Computed values

| Formula | Functional | Remark | Result |
|---|---|---|---|
| amorphous (Si₀.₇₇Ti₀.₂₃)O₂ | r2SCAN+rVV10 | a learned potential made the glass; this method failed its lab check; its conductivities tend to be low | thermal conductivity (Allen-Feldman, 100 K) 0.448 W/mK; thermal conductivity (Allen-Feldman, 150 K) 0.614 W/mK; thermal conductivity (Allen-Feldman, 200 K) 0.727 W/mK; thermal conductivity (Allen-Feldman, 250 K) 0.809 W/mK; thermal conductivity (Allen-Feldman, 400 K) 0.955 W/mK; thermal conductivity (Allen-Feldman, 500 K) 1.01 W/mK |
| amorphous aluminum hafnium zirconium silicon oxide (Al₀.₇₅Hf₀.₁Zr₀.₁Si₀.₀₅O₁.₆₂₅) | r2SCAN+rVV10 | a learned potential made the glass; this method failed its lab check; its conductivities tend to be low | thermal conductivity (Allen-Feldman, 100 K) 0.441 W/mK; thermal conductivity (Allen-Feldman, 150 K) 0.690 W/mK; thermal conductivity (Allen-Feldman, 200 K) 0.884 W/mK; thermal conductivity (Allen-Feldman, 250 K) 1.03 W/mK; thermal conductivity (Allen-Feldman, 400 K) 1.28 W/mK; thermal conductivity (Allen-Feldman, 500 K) 1.36 W/mK |
| amorphous Si₁₉.₃Al₁₄.₄Ca₁₀.₁O₂₈.₁N₂₈.₁ | r2SCAN+rVV10 | a learned potential made the glass; this method failed its lab check; its conductivities tend to be low | thermal conductivity (Allen-Feldman, 600 K) 1.32 W/mK |
| amorphous C53B47 at 2.710 g/cm³ | r2SCAN+rVV10 | a learned potential made the glass; this method failed its lab check; its conductivities tend to be low | thermal conductivity (Allen-Feldman, 600 K) 2.78 W/mK |
| amorphous La₃₂.₁Lu₉.₆O₅₀.₂N₈.₂ | r2SCAN+rVV10 | a learned potential made the glass; this method failed its lab check; its conductivities tend to be low | thermal conductivity (Allen-Feldman, 100 K) 0.433 W/mK; thermal conductivity (Allen-Feldman, 150 K) 0.551 W/mK; thermal conductivity (Allen-Feldman, 200 K) 0.626 W/mK; thermal conductivity (Allen-Feldman, 250 K) 0.673 W/mK; thermal conductivity (Allen-Feldman, 400 K) 0.739 W/mK; thermal conductivity (Allen-Feldman, 500 K) 0.757 W/mK |
| an amorphous solid of 6.2% H, 49.5% N, 44.3% Si by atoms, at 2.8 g/cm³ | r2SCAN+rVV10 | a learned potential made the glass; this method failed its lab check; its conductivities tend to be low | thermal conductivity (Allen-Feldman, 600 K) 1.55 W/mK |
| amorphous Al₂₆.₁Si₉La₇.₇O₃₄.₃N₂₂.₉ | r2SCAN+rVV10 | a learned potential made the glass; this method failed its lab check; its conductivities tend to be low | thermal conductivity (Allen-Feldman, 100 K) 0.396 W/mK; thermal conductivity (Allen-Feldman, 150 K) 0.615 W/mK; thermal conductivity (Allen-Feldman, 200 K) 0.781 W/mK; thermal conductivity (Allen-Feldman, 250 K) 0.903 W/mK; thermal conductivity (Allen-Feldman, 400 K) 1.11 W/mK; thermal conductivity (Allen-Feldman, 500 K) 1.18 W/mK |
| amorphous S-Sn-Si (10 at.% Sn and 5 at.% Si, balance S) | r2SCAN+rVV10 | a learned potential made the glass; this method failed its lab check; its conductivities tend to be low | thermal conductivity (Allen-Feldman, 100 K) 0.148 W/mK; thermal conductivity (Allen-Feldman, 150 K) 0.159 W/mK; thermal conductivity (Allen-Feldman, 200 K) 0.164 W/mK; thermal conductivity (Allen-Feldman, 250 K) 0.167 W/mK; thermal conductivity (Allen-Feldman, 400 K) 0.170 W/mK; thermal conductivity (Allen-Feldman, 500 K) 0.171 W/mK |
| amorphous Ge₂Sb₂Te₅ | r2SCAN+rVV10 | a learned potential made the glass; this method failed its lab check; its conductivities tend to be low | thermal conductivity (Allen-Feldman, 100 K) 0.150 W/mK; thermal conductivity (Allen-Feldman, 150 K) 0.156 W/mK; thermal conductivity (Allen-Feldman, 200 K) 0.158 W/mK; thermal conductivity (Allen-Feldman, 250 K) 0.160 W/mK; thermal conductivity (Allen-Feldman, 400 K) 0.161 W/mK; thermal conductivity (Allen-Feldman, 500 K) 0.161 W/mK |
| amorphous Te-Se-As (30 at.% Se and 11 at.% As, balance Te) | r2SCAN+rVV10 | a learned potential made the glass; this method failed its lab check; its conductivities tend to be low | thermal conductivity (Allen-Feldman, 100 K) 0.124 W/mK; thermal conductivity (Allen-Feldman, 150 K) 0.128 W/mK; thermal conductivity (Allen-Feldman, 200 K) 0.129 W/mK; thermal conductivity (Allen-Feldman, 250 K) 0.130 W/mK; thermal conductivity (Allen-Feldman, 400 K) 0.131 W/mK; thermal conductivity (Allen-Feldman, 500 K) 0.131 W/mK |
| amorphous Al63Zr37 oxide | r2SCAN+rVV10 | a learned potential made the glass; this method failed its lab check; its conductivities tend to be low | thermal conductivity (Allen-Feldman, 600 K) 1.41 W/mK |
| amorphous zinc aluminum indium gallium oxide (Zn₀.₃₁Al₀.₃In₀.₂₆Ga₀.₁₃O₁.₃₄₅) | r2SCAN+rVV10 | a learned potential made the glass; this method failed its lab check; its conductivities tend to be low | thermal conductivity (Allen-Feldman, 100 K) 0.423 W/mK; thermal conductivity (Allen-Feldman, 150 K) 0.569 W/mK; thermal conductivity (Allen-Feldman, 200 K) 0.673 W/mK; thermal conductivity (Allen-Feldman, 250 K) 0.745 W/mK; thermal conductivity (Allen-Feldman, 400 K) 0.861 W/mK; thermal conductivity (Allen-Feldman, 500 K) 0.897 W/mK |
| amorphous SiSe₃ | r2SCAN+rVV10 | a learned potential made the glass; this method failed its lab check; its conductivities tend to be low | thermal conductivity (Allen-Feldman, 100 K) 0.116 W/mK; thermal conductivity (Allen-Feldman, 150 K) 0.127 W/mK; thermal conductivity (Allen-Feldman, 200 K) 0.133 W/mK; thermal conductivity (Allen-Feldman, 250 K) 0.137 W/mK; thermal conductivity (Allen-Feldman, 400 K) 0.143 W/mK; thermal conductivity (Allen-Feldman, 500 K) 0.145 W/mK |
| amorphous Si₂₇.₂Al₁₁.₇O₃₉.₈N₂₁.₄ | r2SCAN+rVV10 | a learned potential made the glass; this method failed its lab check; its conductivities tend to be low | thermal conductivity (Allen-Feldman, 100 K) 0.469 W/mK; thermal conductivity (Allen-Feldman, 150 K) 0.717 W/mK; thermal conductivity (Allen-Feldman, 200 K) 0.902 W/mK; thermal conductivity (Allen-Feldman, 250 K) 1.04 W/mK; thermal conductivity (Allen-Feldman, 400 K) 1.28 W/mK; thermal conductivity (Allen-Feldman, 500 K) 1.37 W/mK |
| amorphous Ta71Si24Ga5 oxide | r2SCAN+rVV10 | a learned potential made the glass; this method failed its lab check; its conductivities tend to be low | thermal conductivity (Allen-Feldman, 100 K) 0.329 W/mK; thermal conductivity (Allen-Feldman, 150 K) 0.433 W/mK; thermal conductivity (Allen-Feldman, 200 K) 0.507 W/mK; thermal conductivity (Allen-Feldman, 250 K) 0.563 W/mK; thermal conductivity (Allen-Feldman, 400 K) 0.666 W/mK; thermal conductivity (Allen-Feldman, 500 K) 0.703 W/mK |
| amorphous (Ti₀.₉₂Hf₀.₀₈)O₂ | r2SCAN+rVV10 | a learned potential made the glass; this method failed its lab check; its conductivities tend to be low | thermal conductivity (Allen-Feldman, 600 K) 1.39 W/mK |
| amorphous tantalum zirconium oxide (Ta₀.₆Zr₀.₄O₂.₃) | r2SCAN+rVV10 | a learned potential made the glass; this method failed its lab check; its conductivities tend to be low | thermal conductivity (Allen-Feldman, 100 K) 0.396 W/mK; thermal conductivity (Allen-Feldman, 150 K) 0.542 W/mK; thermal conductivity (Allen-Feldman, 200 K) 0.650 W/mK; thermal conductivity (Allen-Feldman, 250 K) 0.729 W/mK; thermal conductivity (Allen-Feldman, 400 K) 0.862 W/mK; thermal conductivity (Allen-Feldman, 500 K) 0.906 W/mK |
| amorphous Ge-Se-Si (37 at.% Se and 17 at.% Si, balance Ge) | r2SCAN+rVV10 | a learned potential made the glass; this method failed its lab check; its conductivities tend to be low | thermal conductivity (Allen-Feldman, 100 K) 0.199 W/mK; thermal conductivity (Allen-Feldman, 150 K) 0.218 W/mK; thermal conductivity (Allen-Feldman, 200 K) 0.226 W/mK; thermal conductivity (Allen-Feldman, 250 K) 0.230 W/mK; thermal conductivity (Allen-Feldman, 400 K) 0.235 W/mK; thermal conductivity (Allen-Feldman, 500 K) 0.236 W/mK |
| amorphous Hf54Si27Zr19 oxide | r2SCAN+rVV10 | a learned potential made the glass; this method failed its lab check; its conductivities tend to be low | thermal conductivity (Allen-Feldman, 100 K) 0.357 W/mK; thermal conductivity (Allen-Feldman, 150 K) 0.488 W/mK; thermal conductivity (Allen-Feldman, 200 K) 0.587 W/mK; thermal conductivity (Allen-Feldman, 250 K) 0.659 W/mK; thermal conductivity (Allen-Feldman, 400 K) 0.782 W/mK; thermal conductivity (Allen-Feldman, 500 K) 0.823 W/mK |
| amorphous silicon boron titanium oxide (Si₀.₅B₀.₃₁Ti₀.₁₉O₁.₈₄₅) | r2SCAN+rVV10 | a learned potential made the glass; this method failed its lab check; its conductivities tend to be low | thermal conductivity (Allen-Feldman, 100 K) 0.387 W/mK; thermal conductivity (Allen-Feldman, 150 K) 0.519 W/mK; thermal conductivity (Allen-Feldman, 200 K) 0.612 W/mK; thermal conductivity (Allen-Feldman, 250 K) 0.681 W/mK; thermal conductivity (Allen-Feldman, 400 K) 0.809 W/mK; thermal conductivity (Allen-Feldman, 500 K) 0.859 W/mK |
| amorphous ITZO (Zn:In:Sn = 78:14:8) | r2SCAN+rVV10 | a learned potential made the glass; this method failed its lab check; its conductivities tend to be low | thermal conductivity (Allen-Feldman, 600 K) 0.864 W/mK |
| amorphous Si-Ge-Se-Te (27 at.% Ge, 26 at.% Se and 5 at.% Te, balance Si) | r2SCAN+rVV10 | a learned potential made the glass; this method failed its lab check; its conductivities tend to be low | thermal conductivity (Allen-Feldman, 600 K) 0.254 W/mK |
| amorphous Sn-Zr-Zn-O (cation ratio Sn:Zr:Zn = 80:14:6) | r2SCAN+rVV10 | a learned potential made the glass; this method failed its lab check; its conductivities tend to be low | thermal conductivity (Allen-Feldman, 600 K) 0.972 W/mK |
| amorphous S-Se-Sb (37 at.% Se and 26 at.% Sb, balance S) | r2SCAN+rVV10 | a learned potential made the glass; this method failed its lab check; its conductivities tend to be low | thermal conductivity (Allen-Feldman, 100 K) 0.138 W/mK; thermal conductivity (Allen-Feldman, 150 K) 0.146 W/mK; thermal conductivity (Allen-Feldman, 200 K) 0.149 W/mK; thermal conductivity (Allen-Feldman, 250 K) 0.151 W/mK; thermal conductivity (Allen-Feldman, 400 K) 0.153 W/mK; thermal conductivity (Allen-Feldman, 500 K) 0.154 W/mK |
| amorphous P14Se86 | r2SCAN+rVV10 | a learned potential made the glass; this method failed its lab check; its conductivities tend to be low | thermal conductivity (Allen-Feldman, 100 K) 0.131 W/mK; thermal conductivity (Allen-Feldman, 150 K) 0.137 W/mK; thermal conductivity (Allen-Feldman, 200 K) 0.139 W/mK; thermal conductivity (Allen-Feldman, 250 K) 0.140 W/mK; thermal conductivity (Allen-Feldman, 400 K) 0.142 W/mK; thermal conductivity (Allen-Feldman, 500 K) 0.142 W/mK |
| amorphous Sb24As10Te58Se8 | r2SCAN+rVV10 | a learned potential made the glass; this method failed its lab check; its conductivities tend to be low | thermal conductivity (Allen-Feldman, 600 K) 0.148 W/mK |
| amorphous Si₀.₄₉₅C₀.₅₀₅:H (7 at.% H, density 2.418 g/cm³) | r2SCAN+rVV10 | a learned potential made the glass; the glass is under strong stress; this method failed its lab check; its conductivities tend to be low | thermal conductivity (Allen-Feldman, 100 K) 0.455 W/mK; thermal conductivity (Allen-Feldman, 150 K) 0.714 W/mK; thermal conductivity (Allen-Feldman, 200 K) 0.897 W/mK; thermal conductivity (Allen-Feldman, 250 K) 1.02 W/mK; thermal conductivity (Allen-Feldman, 400 K) 1.22 W/mK; thermal conductivity (Allen-Feldman, 500 K) 1.28 W/mK |
| amorphous Te-Ge (45 at.% Ge, balance Te) | r2SCAN+rVV10 | a learned potential made the glass; this method failed its lab check; its conductivities tend to be low | thermal conductivity (Allen-Feldman, 600 K) 0.172 W/mK |
| amorphous tin indium aluminum gallium oxide (Sn₀.₂₉In₀.₂₈Al₀.₂₅Ga₀.₁₈O₁.₆₄₅) | r2SCAN+rVV10 | a learned potential made the glass; this method failed its lab check; its conductivities tend to be low | thermal conductivity (Allen-Feldman, 600 K) 0.917 W/mK |
| amorphous Se-Si-Ge (14 at.% Si and 5 at.% Ge, balance Se) | r2SCAN+rVV10 | a learned potential made the glass; this method failed its lab check; its conductivities tend to be low | thermal conductivity (Allen-Feldman, 600 K) 0.126 W/mK |
| amorphous silicon magnesium aluminum oxide (Si₀.₅₆Mg₀.₃₂Al₀.₁₂O₁.₆₂) | r2SCAN+rVV10 | a learned potential made the glass; this method failed its lab check; its conductivities tend to be low | thermal conductivity (Allen-Feldman, 100 K) 0.484 W/mK; thermal conductivity (Allen-Feldman, 150 K) 0.701 W/mK; thermal conductivity (Allen-Feldman, 200 K) 0.851 W/mK; thermal conductivity (Allen-Feldman, 250 K) 0.958 W/mK; thermal conductivity (Allen-Feldman, 400 K) 1.14 W/mK; thermal conductivity (Allen-Feldman, 500 K) 1.20 W/mK |
| amorphous Si₂₈.₄Ba₅.₂Al₃.₇O₅₂.₆N₁₀ | r2SCAN+rVV10 | a learned potential made the glass; this method failed its lab check; its conductivities tend to be low | thermal conductivity (Allen-Feldman, 600 K) 0.967 W/mK |